First-principles data

CoTiAl$_2$ (No. 123) / PET-OMat-S (machine-learned potential) / cell volume V 55.51 Å³ / number of atoms in the cell 4
Ga$_3$AlAs$_2$Sb$_2$ (No. 160) / r2SCAN+SOC / cell volume V (hexagonal axes) 622.4 Å³ / number of formula units Z 3
LuPt (No. 63) / SG4 / cell volume V (8 atoms) 163.3 Å³ / volume per atom 20.41 Å³
C$_5$H$_4$N$_2$O$_3$Se$_2$ (No. 2) / PET-OMAD-S+D3(BJ) (machine-learned potential) / cell volume V (32 atoms) 351.1 Å³
ZrSnO$_4$ (No. 65) / PET-OMAD-S (machine-learned potential) / cell volume V 149.8 Å³ / number of formula units Z 2
K$_2$TlCl$_3$ (No. 71) / AM05 / cell volume V (Z = 2) 389.1 Å³ / volume per atom 32.42 Å³
VSnS$_2$Se$_2$ (No. 164) / r2SCAN+rVV10 / cell volume V (6 atoms) 132.0 Å³
ScPdGa (No. 62) / r²SCAN / cell volume V 206.7 Å³ / number of formula units Z 4
Ta$_3$TiC$_2$Si$_2$ (No. 156) / HSEsol / cell volume V (Z = 1) 105.2 Å³ / volume per atom 13.15 Å³
Sc$_2$GaN$_3$ (No. 15) / LDA / cell volume V (Z = 4) 250.8 Å³ / volume per atom 10.45 Å³
Rb$_3$CO$_3$F (No. 176) / HSE06 / cell volume V (Z = 2) 310.2 Å³ / volume per atom 19.38 Å³
Pt2WV (Cmmm) / r²SCAN / cell volume V (Z = 2) 118.3 Å³ / volume per atom 14.79 Å³
Ra$_2$ReF$_8$ (No. 12) / r²SCAN / cell volume V (Z = 2) 431.0 Å³
LaAl$_2$BiO$_6$ (No. 155) / MACE-MPA-0 (machine-learned potential) / cell volume V (hexagonal axes, Z = 3) 336.4 Å³ / volume per atom 11.21 Å³
Ti$_3$NiPd$_2$ (No. 65) / r²SCAN / cell volume V 354.0 Å³ / number of formula units Z 4
In2O3 (P3121) / GGA-PBEsol / cell volume V 183.7 Å³ / number of formula units Z 3